- CsKCd2Sb2 in No. 164: GGA-PBEsol conventional cell volume (6 atoms) 217.8 Å³, volume per atom 36.30 Å³
- CoSeS in Pmn21: r²SCAN conventional cell volume (Z = 2) 95.28 Å³, volume per atom 15.88 Å³
- Pt2Ge in No. 62: GGA-PBE conventional cell volume (12 atoms) 191.0 Å³, volume per atom 15.92 Å³
- BaIrO2 in No. 63: MACE-MPA-0 (machine-learned potential) conventional cell volume 279.0 Å³, number of formula units Z 4, volume per atom 17.44 Å³
- CoMn2O5 in Cmcm: r²SCAN+U conventional cell volume (Z = 4) 339.2 Å³, volume per atom 10.60 Å³
- CaSn2Te3 in No. 71: PET-OMat-S (machine-learned potential) conventional cell volume (Z = 2) 398.3 Å³, volume per atom 33.19 Å³
- TiTeS in No. 156: r²SCAN+rVV10 conventional cell volume 70.29 Å³, number of formula units Z 1
- Sc2SbTe in No. 123: SCAN+rVV10 conventional cell volume 100.6 Å³, number of atoms in the cell 4
- FeNiB2 in No. 74: GGA-PBEsol conventional cell volume (Z = 4) 124.1 Å³, volume per atom 7.755 Å³
- HoNiHg in Cmcm: r²SCAN conventional cell volume (Z = 4) 236.3 Å³
- CdSiP2 in I-42d: r²SCAN conventional cell volume 339.8 Å³, number of atoms in the cell 16
- KSrAs in P63/mmc: HSE conventional cell volume (Z = 2) 181.1 Å³
- Hf3PdPt2In2Al in No. 38: r²SCAN conventional cell volume 334.1 Å³, number of formula units Z 2, volume per atom 18.56 Å³
- CsSnP in No. 160: HSE conventional cell volume (hexagonal axes) 301.9 Å³, number of formula units Z 3, volume per atom 33.55 Å³
- AgBr2Cl6 in No. 15: r²SCAN+rVV10 conventional cell volume 1114 Å³, number of atoms in the cell 36, volume per atom 30.95 Å³
- Pb2S3 in No. 14: HSE conventional cell volume 516.7 Å³, number of atoms in the cell 20, volume per atom 25.84 Å³
- orthorhombic Sb2Se3 in Pnma: rev-vdW-DF2 conventional cell volume 547.2 Å³, number of atoms in the cell 20, volume per atom 27.36 Å³
- ScRhPtZn in No. 216: r²SCAN conventional cell volume 242.8 Å³, number of atoms in the cell 16
- CuGaTeS in No. 24: r²SCAN conventional cell volume (16 atoms) 363.7 Å³
- Ba2VS4 in No. 62: r²SCAN+rVV10 conventional cell volume 738.4 Å³, number of formula units Z 4
- BaAg2S2 in I41/amd: r²SCAN conventional cell volume (Z = 4) 536.4 Å³
- BaNi3P2 in No. 12: GGA-PBEsol conventional cell volume 382.6 Å³, number of atoms in the cell 24, volume per atom 15.94 Å³
- ZrNb3N4 in No. 221: r²SCAN conventional cell volume 88.40 Å³, number of formula units Z 1, volume per atom 11.05 Å³
- Ga6Se5S in P3m1: HSE06+D3(BJ) conventional cell volume 277.2 Å³, number of atoms in the cell 12